Simulation summary

At the r2SCAN+rVV10 shifted to the HSE06 gap level, AuCsPuS3 (Cmcm, no. 63) shows a calculated onset above band gap of 0.20 eV, an onset of direct absorption at 10 per μm of 1.62 eV, a direct absorption at 589 nm of 27 per μm and an efficiency of an ideal solar cell 0.5 μm thick by direct absorption of 27.3 %. According to r2SCAN shifted to the HSE06 gap, CuF6KZn (Imma, no. 74) has a calculated onset above band gap of 0.14 eV, an onset of direct absorption at 10 per μm of 3.18 eV, a direct absorption at 589 nm of 0.00 per μm and an efficiency of an ideal solar cell 0.5 μm thick by direct absorption of 6.2 %. According to r2SCAN+U shifted to the HSE06 gap, O11U6 (Cm, no. 8) has a calculated onset above band gap of 0.08 eV, an onset of direct absorption at 10 per μm of 0.71 eV, a direct absorption at 589 nm of 16 per μm and an efficiency of an ideal solar cell 0.5 μm thick by direct absorption of 19.9 %. According to r2SCAN+U+rVV10 shifted to the HSE06 gap, Cl6Cr2Cs (P-31m, no. 162) has a calculated onset above band gap of 0.01 eV, an onset of direct absorption at 10 per μm of 0.60 eV, a direct absorption at 589 nm of 0.00 per μm and an efficiency of an ideal solar cell 0.5 μm thick by direct absorption of 5.2 %. According to r2SCAN+U shifted to the HSE06 gap, CeCoLi2O4 (I-42m, no. 121) has a calculated onset above band gap of 0.16 eV, an onset of direct absorption at 10 per μm of 2.69 eV, a direct absorption at 589 nm of 0.00 per μm and an efficiency of an ideal solar cell 0.5 μm thick by direct absorption of 10.5 %. According to r2SCAN+rVV10 shifted to the HSE06 gap, Cl4F3In5 (C2/m, no. 12) has a calculated onset above band gap of 0.14 eV, an onset of direct absorption at 10 per μm of 3.42 eV, a direct absorption at 589 nm of 0.00 per μm and an efficiency of an ideal solar cell 0.5 μm thick by direct absorption of 9.4 %. According to r2SCAN+U shifted to the HSE06 gap, FeLi2O8P2 (P-1, no. 2) has a calculated onset above band gap of 0.00 eV, an onset of direct absorption at 10 per μm of 2.52 eV, a direct absorption at 589 nm of 0.00 per μm and an efficiency of an ideal solar cell 0.5 μm thick by direct absorption of 12.1 %. According to r2SCAN+rVV10 shifted to the HSE06 gap, NpRb2Sc2Te6 (C2/m, no. 12) has a calculated onset above band gap of 0.19 eV, an onset of direct absorption at 10 per μm of 1.72 eV, a direct absorption at 589 nm of 10 per μm and an efficiency of an ideal solar cell 0.5 μm thick by direct absorption of 26.1 %.